r2SCAN run on half-Heusler MgPdSb (F4̄3m, cubic) finished: NN Mg–Pd separation = 2.73 Å, NN Pd–Sb separation = 2.73 Å